First-principles data

Crystal; Space group; Method; Remark; net spin moment [μB/atom]
ErFe2Ga2C; P4/mmm; r²SCAN; 4f moments left out; 0.0